Simulation summary

When Zr<sub>7</sub>CuO<sub>16</sub> [P1] is calculated with DFT (r2SCAN), the cell volume V (24 atoms) is 272.2 Å³.
When CZGeSe [Fmm2] is calculated with DFT (r2SCAN), the cell volume (32 atoms) is 697.0 Å³.
We ran r²SCAN+rVV10 on ZrTi<sub>4</sub>S<sub>5</sub>Se<sub>5</sub> [P3m1] and found that its unit cell volume is 320.8 Å³ and its number of formula units Z is 1.
We ran r²SCAN+rVV10 on C<sub>4</sub>O<sub>2</sub>N<sub>10</sub> [P2<sub>1</sub>/c] and found that its conventional cell volume (32 atoms) is 399.4 Å³ and its volume per atom is 12.48 Å³.
We ran rMS-RPBEl on AlMg<sub>3</sub> [Fmmm] and found that its cell volume (16 atoms) is 344.3 Å³.
We ran SevenNet-l3i5 (machine-learned potential) on W4Mo [Fmmm] and found that its cell volume V is 322.7 Å³, its number of atoms in the cell is 20 and its volume per atom is 16.14 Å³.
When rock-salt GaN [Fm-3m] is calculated with GFN1-xTB (tight binding), the volume of the unit cell (8 atoms) is 88.24 Å³ and the volume per atom is 11.03 Å³.
When Ra<sub>2</sub>NaO<sub>6</sub>Br [Fm-3m] is calculated with PET-MAD-S 1.6+D3(BJ) (machine-learned potential), the volume of the conventional unit cell (40 atoms) is 559.1 Å³ and the volume per atom is 13.98 Å³.